Calculated properties

- tetragonal VHfCrO₆ (#102): r2SCAN + spin-orbit coupling magnetic anisotropy constant 0.037 MJ/m³, magnetic anisotropy energy 0.022 meV per magnetic atom, spin magnetisation 0.36 T
- CaCu3Si2Ge2O12 (C2/m): r2SCAN net magnetic moment 0.1 μB per atom
- monoclinic MnSeS (#12): r2SCAN+rVV10 states at the Fermi level per eV per atom of its element (Mn 3d) 0.076, states at the Fermi level per eV per atom of its element (Se 4p) 0.17, states at the Fermi level per eV per atom of its element (S 3p) 0.097
- orthorhombic InCd₂CuS₄ (#31): DD-r2SCANH with spin-orbit coupling excess of the least direct gap over the band gap by DD-r2SCANH 0.00 eV
- Mo3P (I-42m): r2SCAN highest vibration at Γ, without the longitudinal shift 427 cm⁻¹, lowest optical vibration 67 cm⁻¹, root-mean-square frequency of the vibrations 239 cm⁻¹
- monoclinic CaBO₃H (#14): r2SCAN mean on site force constant (Ca) 139 N/m, mean on site force constant (H) 210 N/m, mean on site force constant (B) 640 N/m, mean on site force constant (O) 365 N/m
- rhombohedral Pd₄Fe₃ (#146): r2SCAN+rVV10 (remark: doubtful: the average over energy may be far from the value at the Fermi level itself, and can even change the other way) density of states within about 0.2 eV of the Fermi level 0.712 states/eV per atom
- Ba2CaGa2O6 (I4/mmm): r2SCAN electron mass (in the ab plane) 0.30 m_e, electron mass (along c) 0.97 m_e
- tetragonal ordered Mg₀.₇₅Zn₀.₂₅Pt₃ (#123): r2SCAN calculated band gap with spin-orbit coupling 0.00 eV
- Y2Se2S (Cmcm), at 300 K: r2SCAN lattice thermal conductivity (a) 3.4 W/(m K), lattice thermal conductivity (b) 2.4 W/(m K), lattice thermal conductivity (c) 1.8 W/(m K)
- PdPtHg2 (I4/mmm): r2SCAN net magnetic moment 0.0 μB per atom
- orthorhombic GaZn₆Mg (#25): r2SCAN nearest neighbours (Zn–Zn) 2.53 Å, nearest neighbours (Zn–Ga) 2.78 Å, nearest neighbours (Mg–Zn) 2.80 Å